With HSE06+D3, we obtain for tetragonal bismuthyl chloride (space group P4/nmm) a heat of formation of -1.35 eV atom⁻¹. In experiments on it, the formation enthalpy is -87.3 kcal/mol (298 K).